DFT results

Zn<sub>2</sub>GeS<sub>4</sub> [No. 121] was studied in TASK, where its calculated E<sub>g</sub>,dir^TASK − E<sub>g</sub>,fund^TASK equals 0.18 eV.